bcc Th / DFT-r2SCAN / Th 6d partial density of states at the Fermi level per eV per Th atom: 0.92 / Th 5f partial density of states at the Fermi level per eV per Th atom: 0.35
L10 CuAu in P4/mmm / DFT-r2SCAN / Cu 3d partial density of states at the Fermi level per eV per Cu atom: 0.096 / Au 5d partial density of states at the Fermi level per eV per Au atom: 0.093